Ti5Si1.5Ga1.5 [P63/mcm], random solid solution; DFT-r2SCAN; mixing energy -3.4 meV/atom; regular-solution coefficient of the mixing energy -0.037 eV per shared site; net spin moment m_s 0.11 μB/atom; volumetric mass density 5.04 g/cm^3; relative volume deviation from Vegard's law 0.0 %
Nb0.5Mo0.5Pt [Pmma], random solid solution; DFT-r2SCAN; mixing energy -17.6 meV/atom; regular-solution coefficient of the mixing energy -0.141 eV per shared site; net spin moment m_s 0.00 μB/atom; volumetric mass density 15.36 g/cm^3; relative volume deviation from Vegard's law -0.3 %
Zr1.5Nb1.5Zn3N [Fd-3m], random solid solution; DFT-r2SCAN; mixing energy 5.6 meV/atom; regular-solution coefficient of the mixing energy 0.053 eV per shared site; volumetric mass density 7.72 g/cm^3; relative volume deviation from Vegard's law 0.5 %
Ni0.5Mg0.5TiO3 [R-3], random solid solution; r²SCAN+U; mixing energy -1.1 meV/atom; regular-solution coefficient of the mixing energy -0.022 eV per shared site; net spin moment m_s 0.00 μB/atom; volumetric mass density 4.48 g/cm^3; relative volume deviation from Vegard's law 0.0 %
V2O4.625Te0.375 [Pmmn], random alloy; r²SCAN+rVV10 (remark: The cell didn't keep the structure that is given, since its atoms moved up to 1.3 Å from their sites, so its values are those of a distorted form); mixing energy 29.9 meV/atom; regular-solution coefficient of the mixing energy 0.604 eV per shared site; net spin moment m_s 0.00 μB/atom; volumetric mass density 3.85 g/cm^3; relative volume deviation from Vegard's law 2.4 %
CuGa0.25B0.75S2 [I-42d], random solid solution; DFT-r2SCAN; mixing energy 28.2 meV/atom; regular-solution coefficient of the mixing energy 0.602 eV per shared site; volumetric mass density 4.20 g/cm^3; relative volume deviation from Vegard's law 0.1 %
ZnSnSb1.792P0.208 [I-42d], random alloy; r²SCAN+rVV10; mixing energy 12.9 meV/atom; regular-solution coefficient of the mixing energy 0.276 eV per shared site; volumetric mass density 5.65 g/cm^3; relative volume deviation from Vegard's law -0.1 %
ZnO0.933S0.067 [P63mc], random solid solution; DFT-r2SCAN; mixing energy 23.4 meV/atom; regular-solution coefficient of the mixing energy 0.753 eV per shared site; volumetric mass density 5.61 g/cm^3; relative volume deviation from Vegard's law -0.3 %
Zr0.875Ru0.125O2 [P21/c], random solid solution; DFT-r2SCAN; mixing energy 45.2 meV/atom; regular-solution coefficient of the mixing energy 1.240 eV per shared site; net spin moment m_s 0.00 μB/atom; volumetric mass density 5.89 g/cm^3; relative volume deviation from Vegard's law 0.8 %
Ge0.486Sr0.514Te [Fm-3m], random solid solution; r²SCAN+rVV10; mixing energy 79.0 meV/atom; regular-solution coefficient of the mixing energy 0.632 eV per shared site; volumetric mass density 5.21 g/cm^3; relative volume deviation from Vegard's law 5.3 %
Mg0.75Ag0.25Te [P63mc], random solid solution; r²SCAN+rVV10; mixing energy 51.5 meV/atom; regular-solution coefficient of the mixing energy 0.550 eV per shared site; net spin moment m_s 0.01 μB/atom; volumetric mass density 4.38 g/cm^3; relative volume deviation from Vegard's law 1.2 %
Co2FeGa0.5Si0.5 [Fm-3m], random alloy; DFT-r2SCAN; mixing energy -19.6 meV/atom; regular-solution coefficient of the mixing energy -0.314 eV per shared site; net spin moment m_s 1.38 μB/atom; volumetric mass density 8.28 g/cm^3; relative volume deviation from Vegard's law -0.2 %
V0.25Lu0.75B2 [P6/mmm], random alloy; DFT-r2SCAN; mixing energy 38.7 meV/atom; regular-solution coefficient of the mixing energy 0.620 eV per shared site; volumetric mass density 8.98 g/cm^3; relative volume deviation from Vegard's law 0.0 %